Computed values

crystal; symmetry; method; ΔE (half-Heusler) [meV atom⁻¹]
tetragonal CuMgAs; P4/nmm, tetragonal; r²SCAN; 29